| compound | space group | method | result |
|---|---|---|---|
| intermetallic YCu₄In | F4̄3m | PET-OMAD-S (machine-learned potential) | volume of the unit cell (Z = 4) 362.3 Å³ |
| barium rhodium iridium oxide BaRhIrO₆ | P312 | r²SCAN | unit-cell volume 134.1 Å³; number of formula units Z 1 |
| intermetallic Ca₆Zn₂Sn | Immm | r²SCAN | unit cell volume 1106 Å³; number of formula units Z 4 |
| GaB₄P₄Sb | Imm2 | DFT-LDA | unit-cell volume (Z = 2) 279.2 Å³ |
| Sn₅S₄Te | R3̄m | DFT-LDA | unit cell volume (hexagonal axes) 733.8 Å³; number of formula units Z 3 |
| intermetallic La₂MgAl₂ | P4/mbm | r²SCAN | unit cell volume 283.1 Å³; number of formula units Z 2 |
| CaPd2PSi | I4mm | r²SCAN-L | unit cell volume (10 atoms) 171.1 Å³ |
| indium bismuth selenide In₂BiSe | P4/mmm | GAM | unit cell volume (Z = 1) 128.9 Å³ |
| LaPuN2 | R-3m | r²SCAN | unit cell volume (hexagonal axes) 199.2 Å³; number of formula units Z 3 |
| intermetallic Zr₅Ni₃ | P4/mmm | EAM (force field) | unit cell volume 139.6 Å³; number of atoms in the cell 8 |
| Y(SH)₂I | P2₁/m | r²SCAN+rVV10 | unit-cell volume 247.2 Å³; number of atoms in the cell 12 |
| Zr₂CSb₂ | P6₃/mmc | r²SCAN | conventional cell volume 230.7 Å³; number of atoms in the cell 10 |
| cerium vanadium oxide CeV₂O₅ | Pbam | r²SCAN | volume of the conventional unit cell (32 atoms) 379.2 Å³; volume per atom 11.85 Å³ |
| In2GaP2As | Immm | GGA-PBEsol | conventional cell volume (12 atoms) 236.9 Å³ |
| tin oxide SnO | Pmn2₁ | r²SCAN+rVV10 | volume of the unit cell (4 atoms) 76.09 Å³ |
| potassium silver fluoride K₂AgF₃ | Immm | PET-MAD-S 1.6 (machine-learned potential) | unit cell volume 208.7 Å³; number of atoms in the cell 12 |